First-principles data

MACE-MPA-0 (machine-learned potential) predicts that ZrRuCoGa [F-43m] has a unit cell volume of 237.3 Å³, a number of formula units Z of 4 and a volume per atom of 14.83 Å³.
LAK predicts that ytterbium (Yb) [Fm$\bar{3}$m] has a conventional cell volume (4 atoms) of 147.3 Å³.
DFT-PBE gives PbGe2SiS5 [Cm] a cell volume (18 atoms) of 413.8 Å³.
DFT (r2SCAN) predicts that SnVO$_{2}$ [R$\bar{3}$m] has a unit-cell volume (hexagonal axes) of 162.4 Å³ and a number of formula units Z of 3.
HISS predicts that W$_{2}$SiC [Imm2] has a cell volume (8 atoms) of 99.74 Å³.
DFT (r2SCAN) predicts that CdRh2Nd [No. 51] has a volume of the unit cell (Z = 2) of 164.7 Å³.
hybrid DFT (HSE06) predicts that LaRuAl [C2/m] has a cell volume of 264.4 Å³ and a number of formula units Z of 4.
DFT-PBEsol predicts that Sc$_{2}$Zn$_{3}$Al [Cm] has a cell volume V of 204.8 Å³, a number of atoms in the cell of 12 and a volume per atom of 17.07 Å³.
DFT (r2SCAN) gives NaZr$_{4}$C$_{2}$O$_{4}$ [P2/m] a unit cell volume (Z = 1) of 153.0 Å³.
DFT (r2SCAN) gives Pt$_{4}$Ag$_{2}$Au$_{5}$ [P$\bar{1}$] a conventional cell volume of 182.4 Å³, a number of atoms in the cell of 11 and a volume per atom of 16.58 Å³.
r2SCAN+rVV10 gives PtRh$_{2}$Se$_{5}$ [P$\bar{1}$] a unit-cell volume of 1228 Å³, a number of formula units Z of 8 and a volume per atom of 19.18 Å³.
revPBE+D3 gives antifluorite potassium monoxide [Fm$\bar{3}$m] a conventional cell volume (12 atoms) of 261.8 Å³.
HSEsol gives Cu$_{4}$Ge$_{2}$HI$_{4}$Br [P$\bar{3}$m1] a cell volume V (24 atoms) of 623.3 Å³ and a volume per atom of 25.97 Å³.
DFT (r2SCAN) predicts that ZrCuGa [P6$_{3}$/mmc] has a unit cell volume of 98.88 Å³ and a number of formula units Z of 2.
DFT (r2SCAN) predicts that Sc$_{4}$C$_{2}$SbAs [P$\bar{6}$m2] has a unit cell volume (Z = 1) of 137.5 Å³.
optB88-vdW gives diamond-cubic Ge [Fd-3m] a unit-cell volume (8 atoms) of 190.0 Å³.